r2SCAN gives La<sub>2</sub>MnNi<sub>3</sub>P<sub>4</sub> in P-4m2, tetragonal a resistivity times mean free path along worst axis of 46.7 ×10⁻¹⁶ Ω m². r2SCAN gives LaTaNbGe<sub>2</sub> in I-4m2, tetragonal a plasma frequency of 3.59 eV, a rms Fermi velocity of 5.62 ×10⁵ m/s, a resistivity times mean free path of 22.7 ×10⁻¹⁶ Ω m², a lowest plasma frequency of 2.08 eV, a highest plasma frequency of 4.14 eV and a resistivity times mean free path along best axis of 17.6 ×10⁻¹⁶ Ω m². r²SCAN+U gives MnVO<sub>3</sub> in P-1, triclinic (300 K) a frequency below which heat is carried in 100 nm grains (50%) of 102 cm-1 and a frequency below which heat is carried in 100 nm grains (90%) of 278 cm-1. HSE06 gives a N<sub>Te</sub> center in Ba<sub>4</sub>In<sub>2</sub>Te<sub>2</sub>Se<sub>5</sub> in P4/mbm, tetragonal a transition level above valence band (+1/0) of 0.35 eV, a transition level below conduction band (+1/0) of 2.32 eV, a transition level above valence band (0/-1) of 1.30 eV and a transition level below conduction band (0/-1) of 1.36 eV.